Computed values

Compound	Symmetry	Functional	Total magnetic moment per formula unit [μB]
Ge2Zr	Cmcm	PBEsol	0.00
Y2Si2O7	P41212	r²SCAN	0.00
Li4FeRhO6	C2	r2SCAN+U	3.0
Cr6Ge6Lu	P6/mmm	PBE	0.01